Simulation summary

We ran r2SCAN+U on VGaCsF6 [P312] and found that its ΔE_hull is 32 meV atom⁻¹ and its density ρ is 3.75 g/cm^3.
When Pd8La3Ca [R3m] is calculated with r²SCAN, the per-atom electron population of the occupied La(5d) states is 2.2, the DOS-weighted average of E − EF over occupied La 5d states is -2.75 eV, the per-atom electron population of the occupied La(4f) states is 0.2, the DOS-weighted average of E − EF over occupied La 4f states is -2.42 eV, the per-atom electron population of the occupied Pd(4d) states is 9.3 and the DOS-weighted average of E − EF over occupied Pd 4d states is -3.06 eV.
When PdAu2Zn6 [C2/m] is calculated with r²SCAN, the optical dielectric constant (real part, 633 nm) is -14 and the absorptive part ε2 of the complex permittivity for 633 nm light is 24.
We ran r2SCAN+rVV10 on amorphous Ge16Sb19Te22Se43 (at.%) (remark: a learned potential made the glass) and found that its harmonic specific heat at 500 K is 0.254 J/(g K) and its harmonic specific heat at 600 K is 0.255 J/(g K).
When a neutral missing scandium atom (13-fold site) in Ga2NiSc6 [P-62m] (27-atom host supercell) is calculated with GGA-PBEsol (remark: doubtful), the net spin magnetization integrated over the cell is 1.414 μ_B.
When PdBaAs2 [Cmcm] is calculated with r²SCAN, the EFG tensor eigenvalue Vzz for Ba is -1.32 ×10²¹ V/m², the EFG asymmetry parameter η at the Ba site is 0.18, the Ba quadrupolar coupling magnitude is 7.54 MHz and the max. NQR freq. (Ba) is 3.79 MHz.
When R-3 In6WO12(12-3-1) on P63/mmc MoTe2(0001), fit 2 is calculated with r2SCAN+rVV10, the W_sep is 0.516 J m-2, the minimum interfacial distance is 3.13 angstrom and the interfacial dipole is 0.565 eV.
When the AlGaN (Al fraction 0.1875)–AlGaN (Al fraction 0.8125) heterointerface, strained to GaN (0001) is calculated with HSE06 with spin–orbit coupling (remark: this method failed a lab check: barrier for holes), the ΔEv (Al0.1875Ga0.8125N relative to Al0.8125Ga0.1875N) is 0.295 eV.
We ran r2SCAN+rVV10 with HSE06 band edges on P21/c La2SiO5(100) on C2/c YNbO4(010) and found that its ΔEv (La2SiO5 relative to YNbO4) is 0.79 eV and its ΔEc (La2SiO5 relative to YNbO4) is 1.85 eV.
When the (10-11) surface of Y10Sn3Sb3 [P-62m] (ending in 2 Y over Sn) is calculated with r²SCAN, the workfunction is 2.97 eV.
When free carriers (electrons) in AlGaSbAs [R3m] is calculated with HSE06 with spin–orbit coupling, the maximum power factor divided by relaxation time at 300 K is 0.80 ×10¹⁰ W/(m K² s), the maximum power factor divided by relaxation time at 600 K is 2.8 ×10¹⁰ W/(m K² s) and the maximum power factor divided by relaxation time at 900 K is 6.3 ×10¹⁰ W/(m K² s).
When ScLaMgO4 [Aem2] is calculated with SevenNet-l3i5+D3(BJ) (machine-learned potential), the heat of formation is -3.19 eV/atom.
When Tl2KCsF4 [P2/m] is calculated with r²SCAN, the ΔE_hull is 55 meV atom⁻¹, the atomization energy per atom is 3.49 eV/atom, the density ρ is 6.10 g/cm^3 and the formation enthalpy with spin-orbit coupling is -2.288 eV/atom.
We ran Boltzmann equation in r2SCAN, with Ag's mass set to 63.5 on ZnAg2SiSe3S [Cm] (temperature: 300, mass of: Ag, mass: 63.5) and found that its Tr(κph)/3 at T = 300 K from the phonon Boltzmann equation at the r2SCAN level, with one atomic species assigned a different mass is 0.81 W m⁻¹ K⁻¹, its maximum directional κL at 300 K from the r2SCAN phonon Boltzmann transport equation with one element's mass modified is 0.90 W m⁻¹ K⁻¹, its minimum over directions of the lattice thermal conductivity κl at 300 K from r2SCAN Boltzmann transport with mass substitution on one element is 0.68 W m⁻¹ K⁻¹, its lattice thermal conductivity anisotropy κ_max/κ_min at 300 K with one element's mass changed (BTE, r2SCAN) is 1.32, its orientationally averaged lattice thermal conductivity κl at 300 K with monoisotopic elements and mass substitution on one species (Peierls–Boltzmann equation, r2SCAN) is 0.82 W m⁻¹ K⁻¹ and its r²SCAN BTE mode-averaged phonon linewidth normalized by frequency at 300 K with mass substitution on one element is 7.48 %.
When TlNO2 [P3121] is calculated with r²SCAN (remark: signs depend on the cell's orientation), the linear EO (Pockels) coefficient r41 is -2.94 pm/V and the linear EO (Pockels) coefficient r11 is 0.90 pm/V.
We ran r2SCAN+D3(BJ) on Re2TaS3Se3 [Cm] and found that its N(E) within ~0.2 eV of EF is 0.381 states/eV per atom.